Q: What does r2SCAN+rVV10 with HSE06 band edges give for a Li interstitial in ScLiCs2Cl6 (No. 166) (remark: further charges may be stable)?
A: The unpaired-spin count for q = +1 is 0.00 and the unpaired-spin count for q = 0 is 1.

Q: What does r2SCAN with HSE06 band edges give for Sr on Zn's site in Sr2ZnN2 (I4/mmm)?
A: The unpaired-spin count for q = +1 is 1 and the unpaired-spin count for q = 0 is 0.00.

Task: estimate the r2SCAN with HSE06 band edges result for substitutional Nb on the Zr site in Ba7ZrB6O18 (No. 148) (remark: further charges may be stable).
Answer: unpaired-spin count for q = +1 0.00, unpaired-spin count for q = 0 1 and unpaired-spin count for q = -1 2

Q: What does r2SCAN with HSE06 band edges give for substitutional C on the O site in Pb2B2O5 (No. 1) (Wyckoff position 1a (0.9, 0.43, 0.41)) (remark: further charges may be stable)?
A: The unpaired-spin count for q = +4 is 0.00, the unpaired-spin count for q = +3 is 1, the unpaired-spin count for q = +1 is 1, the unpaired-spin count for q = 0 is 0.00 and the unpaired-spin count for q = -2 is 0.00.

Q: What does r2SCAN with HSE06 band edges give for antisite Sc on the Ta sublattice in TaScO4 (No. 30)?
A: The unpaired-spin count for q = +2 is 2, the unpaired-spin count for q = +1 is 1, the unpaired-spin count for q = 0 is 0.00, the unpaired-spin count for q = -1 is 1 and the unpaired-spin count for q = -2 is 0.00.

Task: estimate the r2SCAN with HSE06 band edges result for a missing Al atom in Al11O15N (No. 1) (Wyckoff position 1a (0.27, 0.75, 0.74)).
Answer: unpaired-spin count for q = +1 0.00, unpaired-spin count for q = 0 1, unpaired-spin count for q = -1 0.00, unpaired-spin count for q = -2 1 and unpaired-spin count for q = -3 0.00

Q: What does r2SCAN+rVV10 with HSE06 band edges give for Al vacancy in AlICl6 (P21)?
A: The unpaired-spin count for q = +1 is 0.00, the unpaired-spin count for q = 0 is 1, the unpaired-spin count for q = -1 is 0.00 and the unpaired-spin count for q = -2 is 1.

Q: What does r2SCAN with HSE06 band edges give for a P interstitial in CuAu-ordered GaAs0.5P0.5?
A: The unpaired-spin count for q = +1 is 0.00, the unpaired-spin count for q = 0 is 1 and the unpaired-spin count for q = -1 is 0.00.

Q: What does r2SCAN with HSE06 band edges give for a missing Y atom in YOF (No. 62) (remark: further charges may be stable)?
A: The unpaired-spin count for q = +2 is 1, the unpaired-spin count for q = +1 is 0.00, the unpaired-spin count for q = 0 is 1, the unpaired-spin count for q = -2 is 1 and the unpaired-spin count for q = -3 is 0.00.

Task: estimate the r2SCAN+rVV10 with HSE06 band edges result for substitutional N on the S site in PmPr2Cs3S6 (No. 12) (8j site at (0.23, 0.34, 0.69)) (remark: further charges may be stable).
Answer: unpaired-spin count for q = +2 1, unpaired-spin count for q = +1 0.00 and unpaired-spin count for q = -1 0.00

Task: estimate the r2SCAN with HSE06 band edges result for interstitial Ta in TaON (C2/m) (remark: further charges may be stable).
Answer: unpaired-spin count for q = +5 0.00, unpaired-spin count for q = +3 0.00, unpaired-spin count for q = +2 1 and unpaired-spin count for q = +1 0.00

Task: estimate the r2SCAN with HSE06 band edges result for substitutional K on the Ba site in ordered Ba0.25Sr0.75F2 (No. 221) (remark: further charges may be stable).
Answer: unpaired-spin count for q = 0 1 and unpaired-spin count for q = -1 0.00